r²SCAN gives copper iron selenide (Cu3FeSe4) (Pmn21) a magnetic moment of 0.39 μB/atom.

r²SCAN predicts that NbSiSb (P4/nmm) has a magnetic moment of 0.00 μB/atom.

r²SCAN predicts that Ti4CBi2 (I4/mmm) has a magnetic moment of 0.00 μB/atom.

r²SCAN gives CsK3Lu4Hf4O16 (P-1) a magnetic moment of 0.00 μB/atom.

r²SCAN+rVV10 predicts that cesium tantalum selenide (CsTaSe3) (P63mc) has a magnetic moment of 0.00 μB/atom.

r²SCAN predicts that Ba5NiPd3Zn intermetallic (Cmc21) has a magnetic moment of 0.00 μB/atom.

r²SCAN+U gives iron tin fluoride (FeSn2F11) (Ibam) a magnetic moment of 0.00 μB/atom.

GGA-PBEsol predicts that TiW2O6F3 (P3m1) has a magnetic moment of 0.00 μB/atom.